Computed values

[DFT-r2SCAN] Zr5NiSb3 (No. 193): energy released on H2 uptake = 1.01 eV per molecule, first-step H2 uptake by mass = 0.53 %